Simulation summary

- orthorhombic NbTiBiO₆ (Pna2₁): r2SCAN+rVV10 change of the mean refractive index with pressure 4.30 10⁻³ per GPa, largest stress-optic coefficient 11.06 per TPa, largest acousto-optic figure of merit for longitudinal sound 4.71 10⁻¹⁵ s³/kg, largest Brillouin figure n⁷p²/ρv 813 10⁻⁹ m² s/kg